AgCu2AuSn2 [I4mm]
functional: PET-MAD-S 1.6 (machine-learned potential)
cell volume V: 219.6 Å³
number of formula units Z: 2

A15 Nb3Ga [Pm-3n]
functional: r²SCAN
cell volume (8 atoms): 137.2 Å³
volume per atom: 17.15 Å³

Rb2MgZn2Se4 [C2/m]
functional: SevenNet-l3i5 (machine-learned potential)
unit cell volume: 495.3 Å³
number of formula units Z: 2

Tl3MoCl5 [Aem2]
functional: r2SCAN+U+rVV10
unit cell volume: 1043 Å³
number of formula units Z: 4
volume per atom: 28.98 Å³

SrMn2As2 [I4/mmm]
functional: r2SCANh
unit-cell volume: 224.1 Å³
number of formula units Z: 2
volume per atom: 22.41 Å³

SnZn5SeTe5 [Cm]
functional: r²SCAN
unit cell volume: 696.8 Å³
number of atoms in the cell: 24

Pb2HfSnO6 [P4/mmm]
functional: SevenNet-l3i5 (machine-learned potential)
unit cell volume: 141.9 Å³
number of formula units Z: 1
volume per atom: 14.19 Å³

Li7Al12 [F-43m]
functional: r²SCAN
volume of the conventional unit cell: 1448 Å³
number of formula units Z: 4